First-principles data

GGA-PBEsol gives W2RuPt (P4/mmm) an entropy at 298.15 K of 138.76 J/(mol K).